{"compound": "Sr3Bi2", "space_group": "R-3, No. 148", "system": "hole carriers", "method": "r²SCAN + SOC", "remark": "The undoped crystal's own electrons and holes change the coefficient by 10 μV/K or more up to 10¹⁸ per cm³ at 300 K, up to 10¹⁹ at 600 K and up to 10¹⁹ at 900 K, and the second set's often at heavier doping and lower temperature too. Those values hang on the gap, and on giving electrons and holes the same relaxation time. r2SCAN usually makes a gap too narrow. HSE06 gives these bands a gap of 0.25 eV", "Seebeck coefficient α for a doping density of 1e+18/cm³ at 300 K [μV/K]": 334, "Seebeck coefficient α for a doping density of 1e+19/cm³ at 300 K [μV/K]": 178, "Seebeck coefficient α for a doping density of 1e+20/cm³ at 300 K [μV/K]": 45}
{"compound": "hexagonal Rb3Sb", "space_group": "P63/mmc, No. 194", "system": "free carriers (electrons)", "method": "r²SCAN + SOC", "remark": "The undoped crystal's own electrons and holes change the coefficient by 10 μV/K or more up to 10¹⁸ per cm³ at 600 K and up to 10¹⁹ at 900 K, and the second set's often at heavier doping and lower temperature too. Those values hang on the gap, and on giving electrons and holes the same relaxation time. r2SCAN usually makes a gap too narrow. HSE06 gives these bands a gap of 0.59 eV", "Seebeck coefficient α for a doping density of 1e+18/cm³ at 300 K [μV/K]": -265, "Seebeck coefficient α for a doping density of 1e+19/cm³ at 300 K [μV/K]": -103, "Seebeck coefficient α for a doping density of 1e+20/cm³ at 300 K [μV/K]": -31}
{"compound": "Ba2LuSbO6", "space_group": "Fm-3m", "system": "electrons", "method": "r²SCAN + SOC", "Seebeck coefficient α for a doping density of 1e+18/cm³ at 300 K [μV/K]": -366, "Seebeck coefficient α for a doping density of 1e+19/cm³ at 300 K [μV/K]": -180, "Seebeck coefficient α for a doping density of 1e+20/cm³ at 300 K [μV/K]": -53}
{"compound": "Ag2Te4O11", "space_group": "P-1, No. 2", "system": "hole carriers", "method": "r²SCAN + SOC", "remark": "The holes are so heavy that they may hop rather than move in bands, which the calculation assumes", "Seebeck coefficient α for a doping density of 1e+18/cm³ at 300 K [μV/K]": 744, "Seebeck coefficient α for a doping density of 1e+19/cm³ at 300 K [μV/K]": 546, "Seebeck coefficient α for a doping density of 1e+20/cm³ at 300 K [μV/K]": 347, "Seebeck coefficient α for a doping density of 1e+21/cm³ at 300 K [μV/K]": 141}
{"compound": "CaMgSn", "space_group": "Pnma", "system": "electrons", "method": "r²SCAN + SOC", "remark": "The undoped crystal's own electrons and holes change the coefficient by 10 μV/K or more up to 10²⁰ per cm³ at 300 K, up to 10²⁰ at 600 K and up to 10²⁰ at 900 K, and the second set's often at heavier doping and lower temperature too. Those values hang on the overlap, and on giving electrons and holes the same relaxation time. r2SCAN can close a real gap. HSE06 gives these bands no gap", "Seebeck coefficient α for a doping density of 1e+18/cm³ at 300 K [μV/K]": -35, "Seebeck coefficient α for a doping density of 1e+19/cm³ at 300 K [μV/K]": -40, "Seebeck coefficient α for a doping density of 1e+20/cm³ at 300 K [μV/K]": -69, "Seebeck coefficient α for a doping density of 1e+21/cm³ at 300 K [μV/K]": -48}
{"compound": "BaZnF4", "space_group": "Cmc21", "system": "electrons", "method": "HSE06 + SOC", "Seebeck coefficient α for a doping density of 1e+18/cm³ at 300 K [μV/K]": -409, "Seebeck coefficient α for a doping density of 1e+19/cm³ at 300 K [μV/K]": -217, "Seebeck coefficient α for a doping density of 1e+20/cm³ at 300 K [μV/K]": -71}
{"compound": "Ca2NI", "space_group": "P63/mmc, No. 194", "system": "hole carriers", "method": "r²SCAN + SOC", "Seebeck coefficient α for a doping density of 1e+18/cm³ at 300 K [μV/K]": 470, "Seebeck coefficient α for a doping density of 1e+19/cm³ at 300 K [μV/K]": 281, "Seebeck coefficient α for a doping density of 1e+20/cm³ at 300 K [μV/K]": 147, "Seebeck coefficient α for a doping density of 1e+21/cm³ at 300 K [μV/K]": 99}
{"compound": "Ba3LaIrO6", "space_group": "R-3c, No. 167", "system": "hole carriers", "method": "r²SCAN + SOC", "remark": "The holes are so heavy that they may hop rather than move in bands, which the calculation assumes", "Seebeck coefficient α for a doping density of 1e+18/cm³ at 300 K [μV/K]": 755, "Seebeck coefficient α for a doping density of 1e+19/cm³ at 300 K [μV/K]": 557, "Seebeck coefficient α for a doping density of 1e+20/cm³ at 300 K [μV/K]": 358, "Seebeck coefficient α for a doping density of 1e+21/cm³ at 300 K [μV/K]": 153}
{"compound": "CuGaI4", "space_group": "I-4, No. 82", "system": "free carriers (electrons)", "method": "r²SCAN + SOC", "Seebeck coefficient α for a doping density of 1e+18/cm³ at 300 K [μV/K]": -517, "Seebeck coefficient α for a doping density of 1e+19/cm³ at 300 K [μV/K]": -325, "Seebeck coefficient α for a doping density of 1e+20/cm³ at 300 K [μV/K]": -170, "Seebeck coefficient α for a doping density of 1e+21/cm³ at 300 K [μV/K]": -65}
{"compound": "K2AuP", "space_group": "Cmcm, No. 63", "system": "free carriers (electrons)", "method": "r²SCAN + SOC", "remark": "The undoped crystal's own electrons and holes change the coefficient by 10 μV/K or more up to 10¹⁸ per cm³ at 900 K, and the second set's often at heavier doping and lower temperature too. Those values hang on the gap, and on giving electrons and holes the same relaxation time. r2SCAN usually makes a gap too narrow. HSE06 gives these bands a gap of 1.41 eV", "Seebeck coefficient α for a doping density of 1e+18/cm³ at 300 K [μV/K]": -384, "Seebeck coefficient α for a doping density of 1e+19/cm³ at 300 K [μV/K]": -196, "Seebeck coefficient α for a doping density of 1e+20/cm³ at 300 K [μV/K]": -64, "Seebeck coefficient α for a doping density of 1e+21/cm³ at 300 K [μV/K]": -35}
{"compound": "Sr6SeS5", "space_group": "C2/m, No. 12", "system": "free carriers (electrons)", "method": "r²SCAN + SOC", "Seebeck coefficient α for a doping density of 1e+18/cm³ at 300 K [μV/K]": -496, "Seebeck coefficient α for a doping density of 1e+19/cm³ at 300 K [μV/K]": -300, "Seebeck coefficient α for a doping density of 1e+20/cm³ at 300 K [μV/K]": -125, "Seebeck coefficient α for a doping density of 1e+21/cm³ at 300 K [μV/K]": -30}
{"compound": "parascandolaite (KMgF3)", "system": "hole carriers", "method": "r²SCAN + SOC", "Seebeck coefficient α for a doping density of 1e+18/cm³ at 300 K [μV/K]": 806, "Seebeck coefficient α for a doping density of 1e+19/cm³ at 300 K [μV/K]": 608, "Seebeck coefficient α for a doping density of 1e+20/cm³ at 300 K [μV/K]": 410, "Seebeck coefficient α for a doping density of 1e+21/cm³ at 300 K [μV/K]": 214}
{"compound": "Aurivillius-phase BaBi2Ta2O9", "space_group": "I4/mmm, No. 139", "system": "hole carriers", "method": "r²SCAN + SOC", "Seebeck coefficient α for a doping density of 1e+18/cm³ at 300 K [μV/K]": 647, "Seebeck coefficient α for a doping density of 1e+19/cm³ at 300 K [μV/K]": 449, "Seebeck coefficient α for a doping density of 1e+20/cm³ at 300 K [μV/K]": 258, "Seebeck coefficient α for a doping density of 1e+21/cm³ at 300 K [μV/K]": 89}
{"compound": "As2Se2S", "space_group": "C2/m, No. 12", "system": "hole carriers", "method": "HSE06 + SOC", "Seebeck coefficient α for a doping density of 1e+18/cm³ at 300 K [μV/K]": 524, "Seebeck coefficient α for a doping density of 1e+19/cm³ at 300 K [μV/K]": 328, "Seebeck coefficient α for a doping density of 1e+20/cm³ at 300 K [μV/K]": 156, "Seebeck coefficient α for a doping density of 1e+21/cm³ at 300 K [μV/K]": 48}
{"compound": "La3Si6N11", "space_group": "P4bm, No. 100", "system": "hole carriers", "method": "r²SCAN + SOC", "Seebeck coefficient α for a doping density of 1e+18/cm³ at 300 K [μV/K]": 550, "Seebeck coefficient α for a doping density of 1e+19/cm³ at 300 K [μV/K]": 353, "Seebeck coefficient α for a doping density of 1e+20/cm³ at 300 K [μV/K]": 168, "Seebeck coefficient α for a doping density of 1e+21/cm³ at 300 K [μV/K]": 43}
{"compound": "CaHf(PO4)2", "space_group": "C2/m, No. 12", "system": "hole carriers", "method": "r²SCAN + SOC", "Seebeck coefficient α for a doping density of 1e+18/cm³ at 300 K [μV/K]": 761, "Seebeck coefficient α for a doping density of 1e+19/cm³ at 300 K [μV/K]": 563, "Seebeck coefficient α for a doping density of 1e+20/cm³ at 300 K [μV/K]": 364, "Seebeck coefficient α for a doping density of 1e+21/cm³ at 300 K [μV/K]": 164}